Computed values

rVV10 run on BiInSb2S6 [Cm, #8] finished: calculated electronic band gap = 0.8 eV
HSE06 run on NaCa4SiS4 [Pban] finished: calculated electronic band gap = 1.2 eV
HSE06 run on Cd2PCl2 [P2_1/c, #14] finished: calculated electronic band gap = 2.3 eV
HSE06 run on TaW4Ti [Cmm2] finished: calculated electronic band gap = 0.0 eV
HSE06 run on RhPdP [P4/nmm, #129] finished: calculated electronic band gap = 0.0 eV
HSE06 run on C12H11N5O2S [Pc, #7] finished: calculated electronic band gap = 2.5 eV
HSE06 run on ThGeN [P21/m] finished: calculated electronic band gap = 0.0 eV
PBEsol run on C14 YOs2 [P63/mmc], +3.6% biaxial strain in the (0001) plane finished: calculated electronic band gap = 0.0 eV [experiment: unstrained YOs2 (C14, P63/mmc): band gap 0 eV (a metal, no gap)]
HSE06 run on HfZr3Ge2C2 [P3m1] finished: calculated electronic band gap = 0.0 eV
an optimally tuned hybrid with spin-orbit coupling run on cesium fluorosulfite [P2_1/m, #11] finished: calculated electronic band gap = 8.6 eV
HSE06 run on NaSr2InCl8 [P2/m] finished: calculated electronic band gap = 4.8 eV
HSE06+D3 run on cinnabar (HgS) [P3221] finished: calculated electronic band gap = 2.6 eV [experiment: band gap 2.1 eV (red form)]
B1WC run on BaSrGeS4 [P2_1/m, #11], [100] axis strained uniaxially by -2.4% finished: calculated electronic band gap = 3.7 eV
HSE06 run on HgCd4O5 [I4/m, #87] finished: calculated electronic band gap = 0.0 eV
AM05 run on L12 Pd3Sn [Pm-3m], +3.6% biaxial strain in the (001) plane finished: calculated electronic band gap = 0.0 eV
r²SCAN+rVV10 run on GaBi2Te [P4/mmm, #123] finished: calculated electronic band gap = 0.0 eV